Computed values

r2SCAN+rVV10 run on Ag2GaSnSe4 (I-4, No. 82) finished: E_hull = 103 meV atom⁻¹, cohesive energy = 3.29 eV/atom, density of states at the Fermi level = 0.51 per eV per atom, band value of the electronic specific heat coefficient = 9.60 mJ/(mol K²), ρ = 5.54 g/cm3, formation energy E_f calculated with spin–orbit coupling (SOC) = -0.329 eV/atom
r2SCAN run on Na2GeTeO6 (P-31c, No. 163) finished: isochoric molar heat capacity at 50 K = 21 J/(mol K), isochoric molar heat capacity at 100 K = 69 J/(mol K), isochoric molar heat capacity at 200 K = 142 J/(mol K), isochoric molar heat capacity at 298 K = 184 J/(mol K), isochoric molar heat capacity at 600 K = 229 J/(mol K), isochoric molar heat capacity at 1000 K = 242 J/(mol K)
PBEsol run on V2Sn (I4/mmm, No. 139) finished: softest optical mode frequency at q = 0 (negative if unstable) = 180.1 1/cm, direction-averaged CLTE at 300 K = 8.593 10⁻⁶/K, linear thermal expansion coefficient perpendicular to the c axis at 300 K = 7.889 10⁻⁶/K, linear thermal expansivity along c at 300 K = 10.00 10⁻⁶/K, overall Grueneisen parameter (T = 300 K) = 1.652, heat capacity C_p at 300 K = 71.10 J/(mol K)
r2SCAN run on FeRh4 (C2/m, No. 12) finished: E_hull = 42 meV atom⁻¹, cohesive energy = 5.34 eV/atom, density of states at the Fermi level = 1.01 per eV per atom, band value of the electronic specific heat coefficient = 11.85 mJ/(mol K²), ρ = 11.48 g/cm3
r2SCAN run on Y2Cu2B2CN (P4mm, No. 99) finished: E_hull = 65 meV atom⁻¹, cohesive energy = 5.83 eV/atom, density of states at the Fermi level = 0.22 per eV per atom, band value of the electronic specific heat coefficient = 4.16 mJ/(mol K²), ρ = 6.00 g/cm3
r2SCAN run on Th2C2S (C2/c, No. 15) finished: E_hull = 0.0 meV atom⁻¹, cohesive energy = 7.19 eV/atom, density of states at the Fermi level = 0.35 per eV per atom, band value of the electronic specific heat coefficient = 4.20 mJ/(mol K²), ρ = 9.04 g/cm3, formation energy E_f calculated with spin–orbit coupling (SOC) = -1.170 eV/atom
r2SCAN run on Sc3AuN (Imma, No. 74) finished: E_hull = 0.0 meV atom⁻¹, cohesive energy = 5.39 eV/atom, density of states at the Fermi level = 0.73 per eV per atom, band value of the electronic specific heat coefficient = 8.55 mJ/(mol K²), ρ = 6.82 g/cm3, formation energy E_f calculated with spin–orbit coupling (SOC) = -1.357 eV/atom
r2SCAN run on Sr3Al2Ge2 (C2/m, No. 12) finished: E_hull = 97 meV atom⁻¹, cohesive energy = 3.41 eV/atom, density of states at the Fermi level = 0.36 per eV per atom, band value of the electronic specific heat coefficient = 6.02 mJ/(mol K²), ρ = 3.81 g/cm3
r2SCAN run on Hf3NiPdAuAl3 (P-6, No. 174) finished: E_hull = 24 meV atom⁻¹, cohesive energy = 5.36 eV/atom, density of states at the Fermi level = 0.29 per eV per atom, band value of the electronic specific heat coefficient = 6.21 mJ/(mol K²), ρ = 10.62 g/cm3, formation energy E_f calculated with spin–orbit coupling (SOC) = -0.706 eV/atom
PBEsol+DMFT run on VMn2Si (P4/mmm), +1.5% biaxial strain in the (001) plane finished: Sommerfeld coefficient = 13.512 mJ/(mol K²)
r2SCAN run on W2Rh4Pt3 (C2/m, No. 12) finished: E_hull = 67 meV atom⁻¹, cohesive energy = 6.29 eV/atom, density of states at the Fermi level = 0.89 per eV per atom, band value of the electronic specific heat coefficient = 18.81 mJ/(mol K²), ρ = 17.15 g/cm3, formation energy E_f calculated with spin–orbit coupling (SOC) = -0.205 eV/atom
PBEsol+DMFT run on RuZrNbN2 (R3m, No. 160) finished: Sommerfeld coefficient = 7.805 mJ/(mol K²)
PBEsol+DMFT run on IrNi6Ag (P4/mmm) finished: Sommerfeld coefficient = 47.536 mJ/(mol K²)
r2SCAN run on LaSnO (P4/nmm) finished: E_hull = 0.0 meV atom⁻¹, cohesive energy = 5.70 eV/atom, density of states at the Fermi level = 0.21 per eV per atom, band value of the electronic specific heat coefficient = 1.47 mJ/(mol K²), ρ = 6.46 g/cm3, formation energy E_f calculated with spin–orbit coupling (SOC) = -2.361 eV/atom
r2SCAN run on Ti2TaCu6 (P6/mmm) finished: E_hull = 25 meV atom⁻¹, cohesive energy = 4.59 eV/atom, density of states at the Fermi level = 0.45 per eV per atom, band value of the electronic specific heat coefficient = 9.45 mJ/(mol K²), ρ = 9.22 g/cm3, formation energy E_f calculated with spin–orbit coupling (SOC) = -0.068 eV/atom
r2SCAN run on Sc4Pd15Bi (P4/mmm) finished: E_hull = 1 meV atom⁻¹, cohesive energy = 4.74 eV/atom, density of states at the Fermi level = 0.45 per eV per atom, band value of the electronic specific heat coefficient = 21.2 mJ/(mol K²), ρ = 10.31 g/cm3, formation energy E_f calculated with spin–orbit coupling (SOC) = -0.732 eV/atom
r2SCAN run on Y4InC2S (P-6m2, No. 187) finished: E_hull = 65 meV atom⁻¹, cohesive energy = 5.65 eV/atom, density of states at the Fermi level = 0.36 per eV per atom, band value of the electronic specific heat coefficient = 6.88 mJ/(mol K²), ρ = 5.15 g/cm3
PBEsol+DMFT run on Ni2Al3 (I4/mmm, No. 139) finished: Sommerfeld coefficient = 2.925 mJ/(mol K²)
r2SCAN run on Ca2Rh5B4 (Fmmm) finished: vib. entropy (50 K) = 16 J/(mol K), vib. entropy (100 K) = 69 J/(mol K), vib. entropy (200 K) = 176 J/(mol K), vib. entropy (298 K) = 261 J/(mol K), vib. entropy (600 K) = 433 J/(mol K), vib. entropy (1000 K) = 569 J/(mol K)
r2SCAN+rVV10 run on a-HfO2-Y2O3-SiO2 (27.6 mol% SiO2 and 14.9 mol% Y2O3, balance HfO2) (remark: a learned potential made the glass) finished: phonon entropy S_ph (T = 300 K) = 2.30 k_B per atom, phonon zero-point energy = 74.8 meV atom⁻¹
r2SCAN run on LaY3Pt8 (P3m1, No. 156) finished: E_hull = 103 meV atom⁻¹, cohesive energy = 6.25 eV/atom, density of states at the Fermi level = 0.49 per eV per atom, band value of the electronic specific heat coefficient = 13.9 mJ/(mol K²), ρ = 14.24 g/cm3, formation energy E_f calculated with spin–orbit coupling (SOC) = -1.083 eV/atom
PBEsol+DMFT run on Co4InO8 (F-43m), (001) surface, 8.1 Å film finished: Sommerfeld coefficient = 47.80 mJ/(mol K²)
r2SCAN run on Ba2SrIn2 (P4/mbm, No. 127) finished: E_hull = 60 meV atom⁻¹, cohesive energy = 2.57 eV/atom, density of states at the Fermi level = 0.87 per eV per atom, band value of the electronic specific heat coefficient = 10.20 mJ/(mol K²), ρ = 4.51 g/cm3
r2SCAN+rVV10 run on La2Rh3Bi5 (Cmc21) finished: E_hull = 35 meV atom⁻¹, cohesive energy = 4.47 eV/atom, density of states at the Fermi level = 0.39 per eV per atom, band value of the electronic specific heat coefficient = 9.2 mJ/(mol K²), ρ = 11.11 g/cm3, formation energy E_f calculated with spin–orbit coupling (SOC) = -0.567 eV/atom